| Formula | Space group | Theory | Result |
|---|---|---|---|
| YbFeIn2 | No. 63 | PBEsol | unit cell volume (Z = 4) 330.4 Å³ |
| PrPO4 | P21/c | r²SCAN+rVV10 | unit cell volume 296.4 Å³; number of formula units Z 4 |
| InGa2N3 | No. 156 | PBE | conventional cell volume 158.1 Å³; number of formula units Z 2 |
| CsRbAt2O6 | Pm | r2SCAN | volume of the conventional unit cell 185.8 Å³; number of atoms in the cell 10 |
| LuPd2Sn | No. 225 | r²SCAN+SOC | volume of the conventional unit cell 295.6 Å³; number of formula units Z 4 |
| TaAl3 (tantalum trialuminide) | No. 221 | HISS+SOC | volume of the conventional unit cell (4 atoms) 62.37 Å³ |
| KNO3 | R3m | r2SCAN | cell volume V (hexagonal axes) 226.3 Å³; number of formula units Z 3 |
| LiBeB2C2 | P63/mmc | r2SCAN | volume of the conventional unit cell (Z = 2) 83.76 Å³ |
| Sb2SeSI2 | No. 26 | PBE+D3(BJ) | unit cell volume 358.0 Å³; number of atoms in the cell 12 |
| Rh2PdZn3 | P4/mmm | HSE06 | unit cell volume 81.76 Å³; number of atoms in the cell 6 |
| ZnTl2SiP4 | No. 121 | rev-vdW-DF2 | cell volume V 370.7 Å³; number of atoms in the cell 16 |
| C13H19NO3 | No. 2 | r²SCAN+rVV10 | unit-cell volume 561.6 Å³; number of atoms in the cell 72 |